DFT results

Cr2 Si1 [I4/mmm, #139]
functional: r²SCAN
largest atomic moment: 1.39 μB
magnetisation: 0.00 T
size of the spin polarisation at Fermi level: 0.00 %
lead of parallel spins over the best other order: -24 meV per magnetic atom